{"compound": "La6CuSb2", "space_group": "P-62m", "method": "r2SCAN+rVV10", "shear modulus μ [GPa]": 23.7, "E [GPa]": 60.8, "Poisson's ratio σ": 0.28, "volumetric mass density [g/cm³]": 6.68, "bulk modulus −V(∂P/∂V) [GPa]": 45.9, "universal elastic anisotropy index": 0.30}